First-principles data

At the r2SCAN+SOC level, electrons in AgScS2 (space group P-3m1) (remark: The undoped crystal's own electrons and holes change the coefficient by 10 μV/K or more up to 10¹⁸ per cm³ at 900 K, and the second set's often at heavier doping and lower temperature too. Those values hang on the gap, and on giving electrons and holes the same relaxation time. r2SCAN usually makes a gap too narrow. HSE06 gives these bands a gap of 1.91 eV) shows a Seebeck coefficient at 300 K (doping 1e+18 per cm³) of -532 μV/K, a Seebeck coefficient at 300 K (doping 1e+19 per cm³) of -336 μV/K, a Seebeck coefficient at 300 K (doping 1e+20 per cm³) of -156 μV/K and a Seebeck coefficient at 300 K (doping 1e+21 per cm³) of -51 μV/K.
At the r2SCAN meta-GGA level, tetragonal NaRuO4 (space group No. 88) shows a volume of 13.4 Å³ per atom.